Simulation summary

Formula; Symmetry; Method; Result
Ni-In-Sn compound Ni2InSn2; P3m1; PET-OMat-S (machine-learned potential); "volume of the conventional unit cell (5 atoms) 93.43 Å³; volume per atom 18.69 Å³"
scandium gallium oxide ScGaO3; R3c; MACE-MPA-0 (machine-learned potential); volume of the conventional unit cell (hexagonal axes, 30 atoms) 328.6 Å³
K2ThAu2Te4; C2/m; PET-OMat-S (machine-learned potential); "volume of the conventional unit cell 640.6 Å³; number of atoms in the cell 18"
barium silver germanide BaAgGe; Immm; PBE; "volume of the conventional unit cell (12 atoms) 354.5 Å³; volume per atom 29.54 Å³"